{"compound": "orthorhombic F5 Hg2 Te1", "space_group": "Fmm2, orthorhombic", "method": "r²SCAN", "633 nm reflectivity contrast between light polarizations [points]": 85}
{"compound": "tetragonal Cd1 O2 Tl1", "space_group": "P4/mmm, tetragonal", "method": "r²SCAN", "633 nm reflectivity contrast between light polarizations [points]": 43, "CIELAB a* − b*": 22}